PET-MAD-S 1.6 (machine-learned potential) run on Ga1 In1 Se2 [R3m], two-dimensional crystal, 4 ML (remark: doubtful: it includes the strain energy of another functional's geometry) finished: cleaving energy = 0.07 J m⁻²